Computed values

According to LDA, delafossite AgInO$_{2}$ (R$\bar{3}$m) has a conventional cell volume (hexagonal axes, Z = 3) of 168.9 Å³.
According to r2SCAN, Al$_{4}$PAs$_{2}$Sb (I$\bar{4}$2m) has a cell volume V of 379.7 Å³, a number of atoms in the cell of 16 and a volume per atom of 23.73 Å³.
According to PET-OMat-S (machine-learned potential), Sc$_{2}$CSe (R3m) has a volume of the conventional unit cell (hexagonal axes) of 256.0 Å³ and a number of atoms in the cell of 12.
At the PBEsol level, Rh$_{3}$Zn (P6$_{3}$/mmc) shows a volume of the unit cell of 107.6 Å³ and a number of formula units Z of 2.